Calculations on orthorhombic AlGaN2(100) [wurtzite (11-20)] deposited on monoclinic Nb2O5(100) with r2SCAN+rVV10 with HSE06 band edges yield a band offset VBM(film) − VBM(substrate) of 1.02 eV and a band offset CBM(film) − CBM(substrate) of 1.30 eV.

With GAM, we obtain for trigonal TiSi3TaC5 [P3m1] a volume of 11.6 Å³ per atom.

Calculations on Tl2PuGeTe4 [P2/m] with r2SCAN+rVV10 yield a net magnetic moment μ of 0.00 μB/atom.

With r²SCAN, we obtain for triclinic Gd2W4O15 [P-1] a distance to the convex hull of 29 meV/atom, a cohesive energy per atom of 6.64 eV atom⁻¹, a volumetric mass density of 6.86 g/cm³ and a heat of formation with spin-orbit effects included of -2.697 eV atom⁻¹.

Calculations on BaLaFeMoO6 [Amm2] (couplings: orders-hse06, transition: Néel, kelvin: 300) with UppASD on a fit to orders in HSE06 yield a frequency of the highest-energy spin-wave excitations at room temperature of 33.2 THz, a highest-energy magnon linewidth at room temperature of 2.0 THz and a Néel temperature used in the spin-dynamics simulation of 596 K.

Calculations on trigonal Zr2Ni4InAl [P-3m1] with r²SCAN yield a calculated band gap of 0.00 eV.

Calculations on the (010) surface of InSbSe3 [Cmc21] with r2SCAN+rVV10 yield an E_vac − E_CBM (semilocal DFT) of 4.96 eV and a surface semilocal IP of 5.37 eV.

Calculations on tetragonal BaMgAu2Zn [I-4m2] with r2SCAN+SOC (remark: doubtful: it includes the strain energy of another functional's geometry) yield an E_f of -0.61 eV atom⁻¹.

Calculations on orthorhombic C14H16CuN6S2 [Cmc2_1] with r2SCAN+rVV10 yield an E_f of -0.03 eV atom⁻¹.

Calculations on monoclinic MgAg2SiSSe3 [Cm] with PBEsol0 yield a calculated smallest valence-to-conduction band gap at the same k-point of 2.544 eV.

With r2SCAN+rVV10, we obtain for tetragonal Cu3VS3 [P4_2/mnm] a volumetric mass density of 4.83 g/cm³, an E_hull (compound itself excluded from the hull) of 159 meV/atom, a cohesive energy per atom of 4.30 eV atom⁻¹ and a DOS at the Fermi level of 0.15 per eV per atom.

Calculations on α-SrCr2O4(201) (terminated by Sr (out of SrO8), with 8 O (out of SrO8) and Sr2Cr8 beneath, from the bulk band edges) with r2SCAN+U yield a surface electron affinity of 1.53 eV.